DFT results

## δ-AuSn, +1% uniaxial strain along [11-20], other dimensions held
LDA results
electronic DOS in a window of about ±0.2 eV centered on the Fermi energy: 0.330 states/eV per atom
average Fermi velocity: 11.37 10⁵ m/s

## SnTe₂ (space group P3̄m1)
rev-vdW-DF2 results
electronic DOS in a window of about ±0.2 eV centered on the Fermi energy: 0.581 states/eV per atom
average Fermi velocity: 9.082 10⁵ m/s

## HfTe (space group P-6m2)
GAM results
remark: doubtful: it relaxed to a cell whose proportions differ from the given one's by over 8%
electronic DOS in a window of about ±0.2 eV centered on the Fermi energy: 0.142 states/eV per atom

## (001) WGe₂ surface (space group Pnma), 8.5 Å film
PBEsol results
electronic DOS in a window of about ±0.2 eV centered on the Fermi energy: 0.488 states/eV per atom

## L12 Pt₃Ag (space group Pm3̄m), -0.5% uniaxial strain along [110]
PBEsol results
remark: doubtful
electronic DOS in a window of about ±0.2 eV centered on the Fermi energy: 0.914 states/eV per atom

## Ga2B2N3As (space group P3m1)
LDA results
electronic DOS in a window of about ±0.2 eV centered on the Fermi energy: 0.196 states/eV per atom

## Au₂Cu₃ (space group I4/mmm), at 6 GPa
PBEsol results
electronic DOS in a window of about ±0.2 eV centered on the Fermi energy: 0.285 states/eV per atom

## V₅Ru (space group Cmmm), -0.75% biaxial strain in the (100) plane
r²SCAN results
electronic DOS in a window of about ±0.2 eV centered on the Fermi energy: 0.930 states/eV per atom
strain energy E_s: 1.127 meV per atom
avg. in-plane stress (+ = tension): -2.106 GPa

## TiAu4 (space group I4/m)
LDA results
remark: doubtful: the average over energy may be far from the value at the Fermi level itself, and can even change the other way
electronic DOS in a window of about ±0.2 eV centered on the Fermi energy: 0.685 states/eV per atom

## Pd₂Cu₃In₃ (space group P6̄2m)
r²SCAN results
electronic DOS in a window of about ±0.2 eV centered on the Fermi energy: 0.203 states/eV per atom

## Hf₂VSi₂Ge (space group Cmmm), on the lattice of Ti2VSi2Ge
r2SCAN+rVV10 results
electronic DOS in a window of about ±0.2 eV centered on the Fermi energy: 0.477 states/eV per atom

## TiSi (space group Cmmm)
r2SCAN+rVV10 results
electronic DOS in a window of about ±0.2 eV centered on the Fermi energy: 0.511 states/eV per atom
average Fermi velocity: 4.614 10⁵ m/s

## InSbO₂ (space group P6₃/mmc)
LDA results
electronic DOS in a window of about ±0.2 eV centered on the Fermi energy: 0.159 states/eV per atom

## Pd₆BBi₂ (space group Fm3̄m)
PBEsol results
electronic DOS in a window of about ±0.2 eV centered on the Fermi energy: 0.536 states/eV per atom
arithmetic mean of the Voigt and Reuss shear moduli: 19.71 GPa
Young's modulus (Voigt–Reuss–Hill average): 56.58 GPa
elastic tensor component C11: 177.0 GPa
elastic tensor component C12: 130.0 GPa
elastic tensor component C44: 17.54 GPa

## ScZr2 (space group I4/mmm)
HSE06 results
electronic DOS in a window of about ±0.2 eV centered on the Fermi energy: 1.292 states/eV per atom

## RhAlCu₆ (space group P4/mmm)
WC results
remark: doubtful
electronic DOS in a window of about ±0.2 eV centered on the Fermi energy: 0.280 states/eV per atom

## ordered Sn₀.₅Ge₀.₅ (space group P6₃mc)
mBEEF results
electronic DOS in a window of about ±0.2 eV centered on the Fermi energy: 0.026 states/eV per atom

## Rh₃PtCu₄ (space group P2/m), at 12 GPa
PBEsol+SOC results
electronic DOS in a window of about ±0.2 eV centered on the Fermi energy: 0.861 states/eV per atom

## V₆Mo₂Mn (space group C2/m)
PBEsol results
electronic DOS in a window of about ±0.2 eV centered on the Fermi energy: 0.963 states/eV per atom
arithmetic mean of the Voigt and Reuss shear moduli: 62.96 GPa
Young's modulus (Voigt–Reuss–Hill average): 172.9 GPa
Voigt-Reuss-Hill Poisson ratio ν_VRH: 0.374
longitudinal acoustic velocity (polycrystalline average): 6.328 km s⁻¹
polycrystalline transverse sound velocity: 2.842 km s⁻¹

## FeB (space group P6̄m2), -0.75% uniaxial strain along [1-100]
HSE12s results
electronic DOS in a window of about ±0.2 eV centered on the Fermi energy: 0.275 states/eV per atom
average Fermi velocity: 5.608 10⁵ m/s
strain energy E_s: 0.663 meV per atom
uniaxial stress σ (positive in tension): -3.665 GPa

## TaRhNiZn (space group I-4m2)
WC results
electronic DOS in a window of about ±0.2 eV centered on the Fermi energy: 0.576 states/eV per atom
average Fermi velocity: 1.726 10⁵ m/s

## Pd₃Co₄Ru (space group Cm)
HSEsol results
electronic DOS in a window of about ±0.2 eV centered on the Fermi energy: 0.330 states/eV per atom
spin polarization around the Fermi energy: -34.37 %
maximum site-projected spin moment: 2.328 Bohr magnetons

## Ta₃C₂ (space group R3̄c)
BLYP results
electronic DOS in a window of about ±0.2 eV centered on the Fermi energy: 0.502 states/eV per atom

## MgLaGa2Al (space group I-4m2), (100) surface, 6.5 Å film
LDA results
electronic DOS in a window of about ±0.2 eV centered on the Fermi energy: 0.796 states/eV per atom